DFT results

formula, space group, theory, Np 6d electron count per atom (filled states), Np 5f electron count per atom (filled states), DOS-weighted average of E − E_VBM over occupied Np 5f states [eV], H 1s electron count per atom (filled states), DOS-weighted average of E − E_VBM over occupied H 1s states [eV], Br 4p electron count per atom (filled states)
NpH₂Br₈, #12, r2SCAN+rVV10, 2.6, 3.9, -1.16, 0.5, -4.51, 5.1